Simulation summary

* monoclinic BiMgO$_{2}$F (P2$_{1}$/m, monoclinic): HSE06 calculated band gap E$_{g}$ 4.87 eV
* tetragonal WSi$_{2}$(001) on top of rhombohedral LaCuO$_{2}$(01$\bar{1}$2): r2SCAN+rVV10 with HSE06 band edges (remark: this method failed a lab check: a barrier's change between two metals on one substrate) electron injection barrier 1.16 eV, hole injection barrier 2.66 eV
* orthorhombic La$_{3}$ZnGe$_{3}$ (Imm2, orthorhombic): r2SCAN 5d-projected electron count per La site in the occupied bands 2.2, occupied La 5d band center relative to the Fermi level -1.84 eV, 4f-projected electron count per La site in the occupied bands 0.1, occupied La 4f band center relative to the Fermi level -1.61 eV, 3d-projected electron count per Zn site in the occupied bands 9.9, occupied Zn 3d band center relative to the Fermi level -7.52 eV
* monoclinic La$_{2}$ScAlO$_{6}$ (P2$_{1}$/c, monoclinic), Sc on the La site (ScLa), growth conditions giving the lowest defect formation energy: r2SCAN with HSE06 band edges defect formation energy with E$_{F}$ halfway between the VBM and CBM 1.60 eV
* Sc3IrO (Cmcm), (110) surface: r2SCAN work function 3.33 eV
* hexagonal C(0001) on orthorhombic Zr$_{3}$N$_{4}$(100): r2SCAN+rVV10 minimum distance across the interface d$_{min}$ 3.07 angstrom, interface dipole potential -0.491 eV
* monoclinic PbBiO(AsO$_{4}$) (C2/m, monoclinic), (1 1 $\bar{1}$) facet, top layer Pb, then O, from the bulk band edges: r2SCAN E$_{vac}$ − E$_{VBM}$ 5.16 eV
* tetragonal Mg$_{2}$ZnSn (P4/mmm, tetragonal): r2SCAN 3d-projected electron count per Zn site in the occupied bands 10, occupied Zn 3d band center relative to the Fermi level -7.57 eV, 5s-projected electron count per Sn site in the occupied bands 1.8, occupied Sn 5s band center relative to the Fermi level -7.60 eV, 5p-projected electron count per Sn site in the occupied bands 4.1, occupied Sn 5p band center relative to the Fermi level -2.97 eV